At the r2SCAN level, CaZn₃O₄ (Pm3̄m, no. 221) (remark: doubtful: it includes the strain energy of another functional's geometry) shows an energy of mixing from CaO and ZnO in the Fm-3m structure of 96.70 meV/atom.